Calculated properties

r²SCAN, with a whole hole predicts that lanthanum oxytelluride in I4/mmm, tetragonal (element: O, hole: whole) has an O K-edge energy at the first inflection point (full core hole) of 531.1 eV, a position of the first O K-edge XANES peak (full core hole) of 532.6 eV, a cross-section σ at the first oxygen K-edge NEXAFS peak with a full 1s hole of 1.102 Mb and a photon energy of the most intense O 1s NEXAFS resonance with a full core hole of 532.6 eV.